DFT results

Calculations on trigonal SeSn$_3$Te$_2$ (space group P-3m1) with CHGNet 0.3.0 (machine-learned potential) yield a cell volume (Z = 1) of 187.0 Å³ and a volume per atom of 31.17 Å³.
With r2SCAN, we obtain for monoclinic CrSi$_3$ (space group C2/m) a cell volume (Z = 36) of 2065 Å³.
With MACE-MPA-0 (machine-learned potential), we obtain for monoclinic BiGaTe$_3$ (space group C2/m) a cell volume of 637.8 Å³ and a number of formula units Z of 4.
Calculations on hcp Hf (space group P63/mmc) with r2SCAN yield a cell volume of 44.70 Å³, a number of atoms in the cell of 2 and a volume per atom of 22.35 Å³.
Calculations on CsCl-type AlFe with LDA yield a cell volume (Z = 1) of 22.46 Å³ and a volume per atom of 11.23 Å³.
Calculations on tetragonal GaHf$_2$Sb$_3$ (space group P-4m2) with PBE yield a cell volume (Z = 1) of 134.8 Å³.
Calculations on Mg2SiGeO6 (space group R3) with rigid-ion Morse (force field) yield a cell volume (hexagonal axes) of 287.4 Å³ and a number of atoms in the cell of 30.
Calculations on tetragonal CuF$_6$MgPd (space group P4$_2$nm) with r2SCAN yield a cell volume of 215.8 Å³ and a number of formula units Z of 2.
Calculations on ScGa3O6 (space group R3) with SevenNet-l3i5 (machine-learned potential) yield a cell volume (hexagonal axes, Z = 3) of 316.1 Å³ and a volume per atom of 10.54 Å³.
With r2SCAN, we obtain for Ba2SmNbO6 (space group Fm-3m) a cell volume (Z = 4) of 628.4 Å³.
Calculations on monoclinic Cl$_2$InO$_2$Tl (space group P2/c) with r2SCAN+rVV10 yield a cell volume (12 atoms) of 240.7 Å³.
With r2SCAN+rVV10, we obtain for Cs2CoAl4Si2 (space group I4/mmm) a cell volume of 417.6 Å³ and a number of formula units Z of 2.
Calculations on orthorhombic ILaSe (space group Pnma) with PBEsol (remark: doubtful: the result may have an error that comes from the set-up or the analysis) yield a cell volume (12 atoms) of 478.8 Å³.
With r2SCAN, we obtain for monoclinic O$_{31}$Ta$_4$W$_7$ (space group Cm) a cell volume of 1166 Å³ and a number of formula units Z of 2.
With rSCAN, we obtain for cubic GaLi$_2$Pd (space group F-43m) a cell volume of 221.2 Å³ and a number of formula units Z of 4.
With r2SCAN, we obtain for TiNb2Ni2Ru (space group I4/mmm) a cell volume (24 atoms) of 343.3 Å³ and a volume per atom of 14.31 Å³.
With PBEsol, we obtain for hexagonal CoMn$_5$ (space group P-62m) a cell volume of 61.17 Å³, a number of formula units Z of 1 and a volume per atom of 10.19 Å³.
Calculations on åkermanite-type CoO$_7$Si$_2$Sr$_2$ with r2SCAN+U yield a cell volume of 333.6 Å³ and a number of atoms in the cell of 24.
Calculations on monoclinic CoGe$_2$Ni$_3$Si$_2$ (space group Pm) with PBEsol yield a cell volume of 98.83 Å³ and a number of atoms in the cell of 8.
With SevenNet-l3i5 (machine-learned potential), we obtain for monoclinic O$_6$SSeSr$_2$ (space group Pm) a cell volume (Z = 1) of 154.7 Å³.
With PBEsol, we obtain for tetragonal OSeZn$_2$ (space group P4/nmm) a cell volume (Z = 2) of 116.6 Å³ and a volume per atom of 14.58 Å³.
Calculations on tetragonal AgAsSe$_4$Zn (space group I-4) with PBEsol yield a cell volume of 328.7 Å³, a number of atoms in the cell of 14 and a volume per atom of 23.48 Å³.
Calculations on cubic Al$_2$LaLuO$_6$ (space group Fm-3m) with RPBE yield a cell volume of 436.9 Å³ and a number of atoms in the cell of 40.
With vdW-DF-cx, we obtain for monoclinic Cl$_4$Sn (space group P2/c) a cell volume (10 atoms) of 257.0 Å³.